PbSnS2 (Amm2, no. 38), +2% (001) biaxial strain
functional: r2SCAN+rVV10
cell length a: 4.229 Å
lattice parameter b: 4.183 Å
length of lattice vector c: 11.54 Å
density: 6.344 g cm⁻³
mean nearest-neighbour (NN) spacing: 2.618 Å
d_min(Sn–first shell): 2.517 Å
measured: unstrained PbSnS2 (teallite, Pnma): density 6.57 g/cm³ (calculated from X-ray cell)

SrPtO3 (P6322)
functional: G0W0+BSE
energy of the lowest optically active exciton: 3.649 eV